Ba$_{2}$AgZn (Amm2)
functional: r2SCAN meta-GGA
elastic constant C$_{11}$: 31.9 GPa
elastic constant C$_{12}$: 22.8 GPa
elastic constant C$_{13}$: 20.0 GPa
elastic constant C$_{22}$: 27.6 GPa
elastic constant C$_{23}$: 14.2 GPa
elastic constant C$_{33}$: 21.8 GPa

SrRu$_{2}$GeAs (I4mm)
functional: r2SCAN meta-GGA
elastic constant C$_{11}$: 202 GPa
elastic constant C$_{12}$: 76.5 GPa
elastic constant C$_{13}$: 52.3 GPa
elastic constant C$_{33}$: 97.6 GPa
elastic constant C$_{44}$: 57.2 GPa
elastic constant C$_{66}$: 89.9 GPa

PtTe (R-3m)
functional: r²SCAN+rVV10
elastic constant C$_{11}$: 109 GPa
elastic constant C$_{12}$: 60.0 GPa
elastic constant C$_{13}$: 32.5 GPa
elastic constant C$_{33}$: 54.2 GPa
elastic constant C$_{44}$: 1.5 GPa
elastic constant C$_{14}$: -2.5 GPa

Hf$_{3}$PN$_{6}$ (Cmc2$_{1}$)
functional: r2SCAN meta-GGA
elastic constant C$_{44}$: 118 GPa
elastic constant C$_{55}$: 115 GPa
elastic constant C$_{66}$: 53.2 GPa

LaNiPdP$_{2}$ (P4/nmm)
functional: r2SCAN meta-GGA
elastic constant C$_{11}$: 205 GPa
elastic constant C$_{12}$: 101 GPa
elastic constant C$_{13}$: 97.0 GPa
elastic constant C$_{33}$: 228 GPa
elastic constant C$_{44}$: 85.7 GPa
elastic constant C$_{66}$: 54.4 GPa

Sr$_{3}$Pd$_{2}$Al$_{4}$ (C2/m)
functional: r2SCAN meta-GGA
elastic constant C$_{46}$: -3.6 GPa

HfTaGa$_{6}$ (P4/mmm)
functional: r2SCAN meta-GGA
elastic constant C$_{11}$: 241 GPa
elastic constant C$_{12}$: 101 GPa
elastic constant C$_{13}$: 56.1 GPa
elastic constant C$_{33}$: 246 GPa
elastic constant C$_{44}$: 90.1 GPa
elastic constant C$_{66}$: 130 GPa

TiMo$_{3}$Fe$_{8}$ (P3m1)
functional: r2SCAN meta-GGA
elastic constant C$_{11}$: 328 GPa
elastic constant C$_{12}$: 109 GPa
elastic constant C$_{13}$: 106 GPa
elastic constant C$_{33}$: 343 GPa
elastic constant C$_{44}$: 93.3 GPa
elastic constant C$_{14}$: 4.1 GPa

Cu$_{2}$Sn$_{3}$ (P6$_{3}$/mmc)
functional: r2SCAN meta-GGA
elastic constant C$_{11}$: 110 GPa
elastic constant C$_{12}$: 68.1 GPa
elastic constant C$_{13}$: 56.3 GPa
elastic constant C$_{33}$: 122 GPa
elastic constant C$_{44}$: 30.2 GPa

Ba7H12Br2 (P-6)
functional: r2SCAN meta-GGA
elastic constant C$_{11}$: 53.4 GPa
elastic constant C$_{12}$: 17.8 GPa
elastic constant C$_{13}$: 20.0 GPa
elastic constant C$_{33}$: 64.1 GPa
elastic constant C$_{44}$: 22.8 GPa

NpSe3 (P21/m)
functional: r²SCAN+rVV10
elastic constant C$_{11}$: 80.0 GPa
elastic constant C$_{12}$: 17.4 GPa
elastic constant C$_{13}$: 13.4 GPa
elastic constant C$_{22}$: 84.2 GPa
elastic constant C$_{23}$: 21.7 GPa
elastic constant C$_{33}$: 37.6 GPa

SrZnAl$_{2}$ (Cmcm)
functional: r2SCAN meta-GGA
elastic constant C$_{11}$: 112 GPa
elastic constant C$_{12}$: 24.5 GPa
elastic constant C$_{13}$: 34.0 GPa
elastic constant C$_{22}$: 73.6 GPa
elastic constant C$_{23}$: 13.0 GPa
elastic constant C$_{33}$: 123 GPa